Simulation summary

Q: What does r2SCAN+rVV10 give for CeYbAgTe₃ (space group Cmcm)?
A: The cohesive energy of the solid is 4.18 eV per atom, the ρ is 7.35 g cm⁻³ and the heat of formation with spin-orbit effects included is -1.292 eV per atom.

Task: estimate the r2SCAN+rVV10 result for K₂AcNpTe₄ (space group P2/m).
Answer: cohesive energy of the solid 4.17 eV per atom, ρ 5.63 g cm⁻³ and heat of formation with spin-orbit effects included -1.556 eV per atom

Q: What does r2SCAN give for SrLa₂Ru (space group R-3m)?
A: The cohesive energy of the solid is 4.15 eV per atom and the ρ is 5.02 g cm⁻³.

Task: estimate the r2SCAN result for CeIrIn₂ (space group Cmcm).
Answer: cohesive energy of the solid 4.63 eV per atom, ρ 10.21 g cm⁻³ and heat of formation with spin-orbit effects included -0.652 eV per atom